compound & space group & theory & heat of formation [eV/atom] \\
\hline
BiNb3O9 & P21/m & r2SCAN & -2.61 \\